Computed values

At the r²SCAN with HSE06 band edges level, an As(S) center in TaKS5 (space group P21/c) (at (0.45, 0.08, 0.05) on a 4e lattice site) shows a ZPL of the conduction-band-to-defect transition (initial charge state 0) of 1.25 eV, a relaxation energy for electron capture in charge state 0 of 0.59 eV, an average phonon energy for electron capture in charge state 0 of 23 meV, a lower limit of the Huang-Rhys parameter for electron capture at q = 0 of 25.5, a classical barrier height Eb for radiationless electron capture at defect charge 0 of 0.18 eV and a free-to-bound emission peak (radiative electron capture, initial q = 0) of 0.66 eV.